Simulation summary

Compound & Symmetry & Functional & Remark & Relative total energy (R$\bar{3}$m phase taken as zero) [meV/atom] \\
\hline
Ba$_{2}$STe & No. 160 & PBEsol0 & doubtful: it includes the strain energy of another functional's geometry & 56.48 \\